Simulation summary

CaF2 (Fm-3m)
functional: LAK
cell volume: 161.5 Å³
number of formula units Z: 4
volume per atom: 13.46 Å³

Cs3KPt2H4 (P-4m2)
functional: DFT (LDA)
cell volume: 257.2 Å³
number of formula units Z: 1
volume per atom: 25.72 Å³

rhombohedral CsBrF6 (R-3m)
functional: DFT-PBEsol
cell volume (hexagonal axes): 451.7 Å³
number of formula units Z: 3
volume per atom: 18.82 Å³

cubic GaMnFe2 (Fm-3m)
functional: r2SCAN+D4
cell volume: 201.4 Å³
number of atoms in the cell: 16

LiSi3BO8 (P1)
functional: DFT (r2SCAN)
cell volume (26 atoms): 294.6 Å³

Rb3Ba70(BO3)24P23 (P-3m1)
functional: DFT (r2SCAN)
cell volume: 4360 Å³
number of formula units Z: 1

orthorhombic CaCO2BF5 (C222_1)
functional: DFT (r2SCAN)
cell volume: 614.0 Å³
number of formula units Z: 4

rhombohedral TiZr2Nb2N5 (R-3m)
functional: MACE-MPA-0 (machine-learned potential)
cell volume (hexagonal axes): 335.4 Å³
number of atoms in the cell: 30

rhombohedral Al7P2AsSb4 (R3m)
functional: DFT (r2SCAN)
cell volume (hexagonal axes): 1085 Å³
number of formula units Z: 3

monoclinic In2Zn2N2SO (Pm)
functional: DFT-PBEsol
cell volume (Z = 1): 124.5 Å³

AuAlTe2 (I-42d)
functional: optPBE-vdW
cell volume: 500.1 Å³
number of atoms in the cell: 16

monoclinic CaC2 (P2)
functional: r2SCANh
cell volume (Z = 4): 194.8 Å³
volume per atom: 16.23 Å³